Simulation summary

## TaRh2Ni (I4/mmm)
PBEsol results
formation energy: -0.4 eV atom⁻¹